DFT results

According to DFT-r2SCAN, Mg$_{3}$Cu$_{8}$Zn in R3m, No. 160 has a hyperbolic bandwidth of 0.00 eV and an average interband contribution to Im(ε) in the 800–2500 nm range of 27.